Computed values

According to r2SCAN, a (100) slab of Y2CaS4 (space group Pnma) (top layer half a plane of S, then half a plane of S, Y, Ca, Y, S, S, S, S, Y, Ca, Y and 2 S, from the bulk band edges) has an E_vac − E_CBM of 4.51 eV.
At the r2SCAN+rVV10 level, a (100) slab of NH4AgMoS4 (space group I-4) (top layer S, then S and H, from the bulk band edges) shows an E_vac − E_CBM of 4.68 eV.
At the PBEsol level, a (100) slab of GaCsP (space group Immm) (3.8 Å film) shows an E_vac − E_CBM of 2.19 eV.
At the LDA level, a (010) slab of In2ScN3 (space group Immm) (11.6 Å film) shows an E_vac − E_CBM of 3.81 eV.
According to r2SCAN+D3(BJ)-ATM, a (010) slab of In5P4Sb (space group Cm) (8.5 Å film) has an E_vac − E_CBM of 3.77 eV.
According to HSE06, a (010) slab of strontium selenogallate (SrGa2Se4) (space group Cccm) (top layer half a plane of Sr, then Se, from the bulk band edges) has an E_vac − E_CBM of 1.91 eV.
At the WC level, a (010) slab of Zn2MgSrF8 (space group Cmmm) (10.6 Å film) shows an E_vac − E_CBM of 2.92 eV.
At the r2SCAN+rVV10 level, a (001) slab of SrLiSb (space group Pnma) (top layer Sr, then Sb, from the bulk band edges) shows an E_vac − E_CBM of 1.26 eV.
According to r2SCAN+U, a (110) slab of MoLa3O7 (space group Cmcm) (top layer half a plane of O, then 3 O, from the bulk band edges) has an E_vac − E_CBM of 3.52 eV.
At the HSE06 level, the (110) surface of Cu2HgGeS2Se2 (space group Fmm2) (8.4 Å film) shows an E_vac − E_CBM of 5.70 eV.
According to HSE06, a (100) slab of caesium pentaborate (CsB5O8) (space group P21/c) (top layer O, then O and BO, from the bulk band edges) has an E_vac − E_CBM of 1.21 eV.
At the r2SCAN+U level, the (100) surface of Ba3Ti4O9 (space group C2) (ending in O over Ba, from the bulk band edges) (remark: The ionisation energy lies outside the usual range, so it may be wrong) shows an E_vac − E_CBM of 0.88 eV.